With r²SCAN+rVV10, we obtain for HoY<sub>2</sub>Ag<sub>3</sub>S<sub>6</sub> [C2/m] a m<sub>e</sub>* of 1.20 m_e. Calculations on MnCl<sub>6</sub>F<sub>2</sub> [C2/m] with r²SCAN+rVV10 yield a formation energy from the elements of -1.07 eV per atom. Calculations on a (10-10)-oriented surface of CePdAs [P6<sub>3</sub>/mmc] (half a plane of Ce termination above PdAs) with r2SCAN yield a vacuum work function of 1.76 eV. With r²SCAN+rVV10, we obtain for CuPd<sub>2</sub>Te<sub>6</sub> [P-31m] a n(Te 5p) per atom summed over filled states of 4.1 and a normalized first moment of the occupied Te 5p projected density of states about E<sub>F</sub> of -3.41 eV. With HSE06, we obtain for (CS<sub>2</sub>)(S<sub>12</sub>) [R-3m] a calculated E<sub>g</sub> of 3.34 eV. Calculations on a crystalline W<sub>3</sub>Be gate electrode on ZrO<sub>2</sub>, with 2 interfacial O atoms per nm² with r²SCAN with HSE06 band edges (remark: a learned potential made the glass; doubtful) yield a p-SBH of 3.891 eV. With vdW-DF3-opt2, we obtain for TmPO4 [I41/amd] (remark: 4f levels left out) a calculated E<sub>g</sub> of 6.04 eV. Calculations on Ti<sub>3</sub>NbN [Pm-3m] with TM yield a DOS near E<sub>F</sub> (about ±0.4 eV) of 0.669 states/eV per atom.